First-principles data

Crystal, Space group, Functional, Energy above hull [meV/atom], Cohesive energy [eV/atom], States at Fermi level [per eV per atom], Unenhanced Sommerfeld coefficient [mJ/(mol K²)], Density [g/cm³]
CuBa₂AsP, Cmc2₁, r²SCAN+rVV10, 112, 3.99, 0.52, 6.15, 5.06